Within DFT (r2SCAN), Zr2Rh2Cu2InAl [P-4m2] is found to have a volume of the unit cell of 128.8 Å³, a number of formula units Z of 1 and a volume per atom of 16.10 Å³.